First-principles data

Within r2SCAN, β-Ga2O3(001) covered by Er3Si5 is found to have an interface energy of -2.40 J/m^2.
Within r2SCAN, CdS(0001) covered by Mo3Si is found to have an interface energy of 1.14 J/m^2.
Si(111) covered by WIr was studied in r2SCAN, where its interface energy equals 0.02 J/m^2.
Within r2SCAN, AlN(000-1) covered by RhAs is found to have an interface energy of 1.93 J/m^2.
Within r2SCAN, c-BN(001) covered by ScRu is found to have an interface energy of 2.73 J/m^2.
Pd on GaAs(001) was studied in r2SCAN, where its interface energy equals -1.18 J/m^2.
Within r2SCAN, Si(001) covered by Mg5Ga2 is found to have an interface energy of 0.81 J/m^2.
Within r2SCAN, GaAs(001) covered by LaRh3 is found to have an interface energy of -0.51 J/m^2.
Within r2SCAN, InGaAs2(001) covered by NiGe is found to have an interface energy of 1.14 J/m^2.
AlGaSb2(001) covered by Y5Ge3 was studied in r2SCAN, where its interface energy equals -0.26 J/m^2.
Ge(111) covered by PdGe was studied in r2SCAN, where its interface energy equals 0.93 J/m^2.
Within r2SCAN, CdZnTe2(001) covered by In is found to have an interface energy of 0.14 J/m^2.
Within r2SCAN, VPt2 on α-Ga2O3(11-20) is found to have an interface energy of 1.17 J/m^2.
Within r2SCAN, c-BN(110) covered by PdCoO2 is found to have an interface energy of 0.89 J/m^2.
Within r2SCAN, ScAs on ZnS(001) is found to have an interface energy of -0.34 J/m^2.
Within r2SCAN, Nb6C5 on c-BN(001) is found to have an interface energy of 4.85 J/m^2.